Simulation summary

Q: What does DFT (r2SCAN) give for Ba₆Lu₃Cu₄InO₁₀Se₄ [Cm]?
A: The magnetic moment is 0.00 Bohr magnetons per atom.

Task: estimate the DFT (r2SCAN) result for MnFeZnN [R3m].
Answer: magnetic moment 0.00 Bohr magnetons per atom

Q: What does r2SCAN+rVV10 give for a GaSb(110)/AgGaTe₂(110) stack (remark: not checked against measurements)?
A: The VBO (GaSb relative to AgGaTe₂) is 0.42 eV and the CBO (GaSb relative to AgGaTe₂) is 0.10 eV.

Q: What does DFT (r2SCAN) give for CrTiTaO6 [P312]?
A: The B0 is 255 GPa.

Q: What does DFT (r2SCAN) give for Ta₄CoN₂ [Cmcm]?
A: The B0 is 288 GPa.

Task: estimate the DFT (r2SCAN) result for CsAg₂(SeO₃)₂ [P-1].
Answer: volume per atom 19.1 Å^3/atom

Q: What does DFT (PBEsol) give for Ti2InSi [P4/mmm] (on the lattice of Ti2InGa)?
A: The stiffness matrix element C13 is 61.33 GPa, the stiffness matrix element C33 is 190.0 GPa, the stiffness matrix element C44 is 66.58 GPa, the VRH Poisson's ratio is 0.334, the isotropic aggregate VP is 5.169 km/s and the vt (polycrystal) is 2.580 km/s.

Task: estimate the revTPSS result for IrRhCoCu [P3m1].
Answer: magnetic moment 0.76 Bohr magnetons per atom

Q: What does r2SCAN shifted to the HSE06 gap give for Sr₂LaGaO₅ [Fmmm]?
A: The static refractive index n(0) is 1.92, the high-frequency dielectric constant is 3.67, the n at 589 nm is 1.95, the optical birefringence (λ → ∞) is 0.017, the optical anisotropy Δn (589 nm) is 0.020 and the Vd is 41.

Q: What does hybrid DFT (HSE06) give for Ag₃ZrBr₈ [R-3m]?
A: The calculated Eg (one spin channel) is 2.99 eV.

Task: estimate the r2SCAN with HSE06 band edges result for Si on Be's site in Ag2BeSiSe4 [I-4] (in the growth that favours it most).
Answer: formation energy in the +2 charge state with the Fermi level at the valence band maximum -0.61 eV, formation energy in the +1 charge state with the Fermi level at the valence band maximum 0.94 eV, formation energy in the 0 charge state with the Fermi level at the valence band maximum 1.85 eV, formation energy in the -1 charge state with the Fermi level at the valence band maximum 4.37 eV and formation energy in the -2 charge state with the Fermi level at the valence band maximum 6.79 eV

Q: What does DFT (r2SCAN) give for Ca2TaNb3Ru6 [I4mm]?
A: The volume per atom is 17.2 Å^3/atom.